First-principles data

Formula & Symmetry & Case & Method & Remark & Result \\
\hline
RuRh4Ti5 & P4/mmm, tetragonal & - & SevenNet-0 (machine-learned potential) & doubtful: it relaxed to a cell whose proportions differ from the given one's by over 8% & lowest zone-center optical phonon frequency (negative if imaginary) 31.43 cm-1 \\
Mg2Rh3In & Cmmm, orthorhombic & under uniaxial strain of -1.5% in the [100] direction & HSE06 & - & lowest zone-center optical phonon frequency (negative if imaginary) 94.15 cm-1 \\
Al3P2As & C222, orthorhombic & under 1.5 GPa pressure & r²SCAN & - & lowest zone-center optical phonon frequency (negative if imaginary) 111.2 cm-1; orientation-averaged phonon thermal conductivity at 300 K 48.27 W/m-K; isotropic average of the lattice thermal conductivity tensor at 300 K in the absence of isotopic disorder 48.27 W/m-K \\
Ca2ZnF6 & P-3m1, trigonal & - & r²SCAN & - & lowest zone-center optical phonon frequency (negative if imaginary) -183.8 cm-1; relative permittivity εr (electronic contribution, averaged over directions) 2.430; direction-averaged n(0) 1.559; linear birefringence (e-ray index minus o-ray index) 0.009 \\